Task: estimate the HSE06+D3 result for C3H9ClSi in P21/m, no. 11 (+1% biaxial strain in the (100) plane).
Answer: mean electron mass 0.55 m_e

Q: What does r2SCAN give for Mg2MnS6Sc2 in C2/m, no. 12?
A: The mean electron mass is 0.76 m_e.

Q: What does r²SCAN+U give for Ba2NiO6Pt in P-3m1, no. 164?
A: The mean electron mass is 2.20 m_e.

Task: estimate the r²SCAN+U result for MgMnV4O12 in P1.
Answer: mean electron mass 6.60 m_e

Q: What does PBEsol give for Cs6OTe2 in P-3m1, no. 164?
A: The mean electron mass is 0.30 m_e.

Q: What does HSE06 give for N2SrZr in I-42d, no. 122 (at 3 GPa)?
A: The mean electron mass is 0.56 m_e.

Task: estimate the PBEsol result for Cd3MgS2Te2 in Pmm2 (+0.8% biaxial strain in the (100) plane).
Answer: mean electron mass 0.10 m_e

Task: estimate the PBEsol result for Br4Cl2GeRb2 in C2/m, no. 12.
Answer: mean electron mass 0.38 m_e

Q: What does HSE12 give for B3N6NaPb2Sr2 in Fmmm, no. 69?
A: The mean electron mass is 0.44 m_e.

Task: estimate the r²SCAN+rVV10 result for C28H26N4NiS4 in P-1.
Answer: mean electron mass 20.00 m_e

Task: estimate the r²SCAN+rVV10 result for C12H12ClNO2S3 in P-1.
Answer: mean electron mass 4.20 m_e

Task: estimate the r²SCAN+rVV10 result for CeNa5Se4 in Immm, no. 71.
Answer: mean electron mass 21.00 m_e